Calculated properties

## B6 Lu2 Ni3 [Cmmm]
DFT-r2SCAN results
E_hull: 0.0 meV/atom
E_coh: 6.06 eV per atom
total density of states (TDOS) at E_F: 0.34 per eV per atom
bare electronic specific heat coefficient γ: 8.9 mJ/(mol K²)
crystal density: 8.87 g cm⁻³

## Ga2 Pt9 Y1 [P4/mmm]
DFT-r2SCAN results
E_hull: 21 meV/atom
E_coh: 5.73 eV per atom
total density of states (TDOS) at E_F: 0.62 per eV per atom
bare electronic specific heat coefficient γ: 17.6 mJ/(mol K²)
crystal density: 17.49 g cm⁻³
formation enthalpy with spin-orbit coupling: -0.614 eV per atom

## Al11 Mg17 Pt1 [Cm]
DFT-r2SCAN results
E_hull: 16 meV/atom
E_coh: 2.67 eV per atom
total density of states (TDOS) at E_F: 0.34 per eV per atom
bare electronic specific heat coefficient γ: 23.5 mJ/(mol K²)
crystal density: 2.68 g cm⁻³
formation enthalpy with spin-orbit coupling: -0.107 eV per atom

## Ge12 P3 Si17 [P1]
DFT-r2SCAN results
E_hull: 81 meV/atom
E_coh: 4.21 eV per atom
total density of states (TDOS) at E_F: 0.18 per eV per atom
bare electronic specific heat coefficient γ: 14.1 mJ/(mol K²)
crystal density: 3.58 g cm⁻³

## Ag3 Au4 Zn4 [P-1]
DFT-r2SCAN results
E_hull: 32 meV/atom
E_coh: 2.71 eV per atom
total density of states (TDOS) at E_F: 0.24 per eV per atom
bare electronic specific heat coefficient γ: 6.3 mJ/(mol K²)
crystal density: 12.71 g cm⁻³
formation enthalpy with spin-orbit coupling: -0.155 eV per atom

## Ca3MgAg4 [P4/mmm]
DFT-r2SCAN results
E_hull: 44 meV/atom
E_coh: 2.67 eV per atom
total density of states (TDOS) at E_F: 0.51 per eV per atom
bare electronic specific heat coefficient γ: 9.68 mJ/(mol K²)
crystal density: 5.12 g cm⁻³

## La1 Pt1 Sn3 [Cmmm]
DFT-r2SCAN results
E_hull: 11 meV/atom
E_coh: 4.63 eV per atom
total density of states (TDOS) at E_F: 0.26 per eV per atom
bare electronic specific heat coefficient γ: 3.10 mJ/(mol K²)
crystal density: 8.80 g cm⁻³
formation enthalpy with spin-orbit coupling: -0.737 eV per atom

## Zr6RhIn [R-3]
DFT-r2SCAN results
E_hull: 67 meV/atom
E_coh: 5.55 eV per atom
total density of states (TDOS) at E_F: 1.06 per eV per atom
bare electronic specific heat coefficient γ: 20.00 mJ/(mol K²)
crystal density: 7.40 g cm⁻³

## Ta4ZnGa [P4/mcc]
DFT-r2SCAN results
E_hull: 34 meV/atom
E_coh: 6.19 eV per atom
total density of states (TDOS) at E_F: 0.57 per eV per atom
bare electronic specific heat coefficient γ: 8.04 mJ/(mol K²)
crystal density: 14.32 g cm⁻³
formation enthalpy with spin-orbit coupling: -0.176 eV per atom

## Cr4 Cu3 Mg1 O12 [Im-3]
r2SCAN+U results
E_hull: 109 meV/atom
total density of states (TDOS) at E_F: 0.51 per eV per atom
bare electronic specific heat coefficient γ: 24.2 mJ/(mol K²)
crystal density: 5.47 g cm⁻³

## As1 Nb1 Ni1 [Pnma]
DFT-r2SCAN results
E_hull: 0.0 meV/atom
E_coh: 5.24 eV per atom
total density of states (TDOS) at E_F: 0.15 per eV per atom
bare electronic specific heat coefficient γ: 1.08 mJ/(mol K²)
crystal density: 8.87 g cm⁻³

## Cu1 Fe4 Mo1 [F-43m]
DFT-r2SCAN results
E_hull: 219 meV/atom
E_coh: 4.48 eV per atom
total density of states (TDOS) at E_F: 0.37 per eV per atom
bare electronic specific heat coefficient γ: 5.22 mJ/(mol K²)
crystal density: 8.66 g cm⁻³

## delta-Pd2Al3
DFT-r2SCAN results
E_hull: 0.0 meV/atom
E_coh: 4.60 eV per atom
total density of states (TDOS) at E_F: 0.22 per eV per atom
bare electronic specific heat coefficient γ: 2.55 mJ/(mol K²)
crystal density: 6.14 g cm⁻³
experiment: density 6.132 g/cm³ (X-ray)

## Hf5 Ni1 Ru4 [P4/mmm]
DFT-r2SCAN results
E_hull: 37 meV/atom
E_coh: 6.92 eV per atom
total density of states (TDOS) at E_F: 0.30 per eV per atom
bare electronic specific heat coefficient γ: 7.2 mJ/(mol K²)
crystal density: 13.49 g cm⁻³
formation enthalpy with spin-orbit coupling: -0.764 eV per atom

## Ag1 Nb1 S2 [P63/mmc]
DFT-r2SCAN results
E_hull: 0.0 meV/atom
E_coh: 4.75 eV per atom
total density of states (TDOS) at E_F: 0.09 per eV per atom
bare electronic specific heat coefficient γ: 0.80 mJ/(mol K²)
crystal density: 5.75 g cm⁻³

## Ag1 In3 Pd1 Pt1 Y3 [P-6]
DFT-r2SCAN results
E_hull: 0.0 meV/atom
E_coh: 4.44 eV per atom
total density of states (TDOS) at E_F: 0.48 per eV per atom
bare electronic specific heat coefficient γ: 10.26 mJ/(mol K²)
crystal density: 8.52 g cm⁻³
formation enthalpy with spin-orbit coupling: -0.857 eV per atom